DFT results

crystal, space group, theory, result
SnAu₄Sb, P4/mmm, r2SCAN+SOC, unit cell volume (Z = 1) 121.1 Å³
Ga₃CaSr₂Ge₃H₃, R3, PBEsol, conventional cell volume (hexagonal axes) 649.2 Å³; number of atoms in the cell 36
NiFe2TiO6, Pc, r2SCAN+U, cell volume V (Z = 2) 203.4 Å³; volume per atom 10.17 Å³
Ni₂Y₁₂Lu₃, I4/mmm, r2SCAN, unit-cell volume (34 atoms) 1004 Å³
caesium germanium iodide, P2₁2₁2₁, r2SCAN, conventional cell volume (Z = 4) 883.4 Å³; volume per atom 44.17 Å³
Pd5Zn2As, Pbam, r2SCAN, volume of the conventional unit cell 234.1 Å³; number of formula units Z 2
CuIrTh, P6̄m2, r2SCAN+rVV10, volume of the unit cell (3 atoms) 59.88 Å³
V₂TiSb, Ama2, PET-OMat-S (machine-learned potential), unit cell volume (Z = 4) 254.0 Å³; volume per atom 15.88 Å³
AuCu₃Co₃Sc₂, Cm, MACE-MPA-0 (machine-learned potential), conventional cell volume 254.6 Å³; number of atoms in the cell 18
CuAg₂PTe₄, I4̄, r2SCAN+rVV10, cell volume V (Z = 2) 451.2 Å³
B2 MgAg, -, MACE-MPA-0 (machine-learned potential), volume of the conventional unit cell 36.99 Å³; number of atoms in the cell 2
Ru₃Ta₂Nb, Cmmm, HSE06, unit-cell volume 189.8 Å³; number of atoms in the cell 12
Mo₂NbC₂, R3̄m, PBEsol, "unit cell volume (hexagonal axes, 15 atoms) 176.5 Å³"
HgLiKF₆, P312, r2SCAN+SOC, volume of the unit cell (9 atoms) 144.5 Å³
Zn2Cd2SSe2Te, Amm2, PET-OMat-S (machine-learned potential), unit cell volume (16 atoms) 435.6 Å³
V₂ZnCuO₆, P1̄, r2SCAN+U, volume of the unit cell (Z = 4) 486.0 Å³
Ni₂P₃S, P1̄, r2SCAN, volume of the conventional unit cell (Z = 2) 182.8 Å³
MnPbCs₄Se₄, I4̄, PBE, unit cell volume (20 atoms) 787.2 Å³; volume per atom 39.36 Å³
C₂₈H₁₄O₆, P2₁/c, PET-OMAD-S+D3(BJ) (machine-learned potential), cell volume V (96 atoms) 919.9 Å³
TaSi₂C₃, I4̄m2, PET-OMAD-S (machine-learned potential), unit cell volume (Z = 2) 139.2 Å³
aluminum triiodide, P2₁/c, r2SCAN0, volume of the unit cell (16 atoms) 722.6 Å³
MgHgSe10, C2/m, PBE+D3(BJ), conventional cell volume 594.8 Å³; number of formula units Z 2
GaHg₂CsTe₄, I222, PET-OMat-S (machine-learned potential), cell volume V 676.4 Å³; number of atoms in the cell 16; volume per atom 42.28 Å³
UGaCl₆, C2/m, r2SCAN+rVV10, cell volume V 475.7 Å³; number of atoms in the cell 16
AlFe₃Ti₂, P4/mmm, PBEsol, unit-cell volume 72.40 Å³; number of atoms in the cell 6
GdCuAl4Ge2, R-3m, PET-OMat-S (machine-learned potential), "cell volume V (hexagonal axes, Z = 3) 462.7 Å³"
Al₂CuY₂, C2/m, r2SCAN, unit cell volume (Z = 4) 434.0 Å³
Bi₁₂SnGa₄Zn₆Cs₄, I4̄3m, r2SCAN, unit-cell volume 1722 Å³; number of atoms in the cell 54
AgCu₄Zr, F4̄3m, PBEsol, unit cell volume (Z = 4) 327.4 Å³; volume per atom 13.64 Å³
LaFe2CAs, Cmcm, r2SCAN, unit cell volume 315.6 Å³; number of atoms in the cell 20; volume per atom 15.78 Å³
CaAuO2, C2/m, r2SCAN, cell volume 225.0 Å³; number of formula units Z 4
Ti₂NiCoCa₆O₁₂, R32, CHGNet 0.3.0 (machine-learned potential), volume of the conventional unit cell (hexagonal axes) 810.1 Å³; number of atoms in the cell 66